First-principles data

Within PBEsol, ThFe2 in Fd-3m is found to have a net moment m per formula unit of 2.91 μ_B.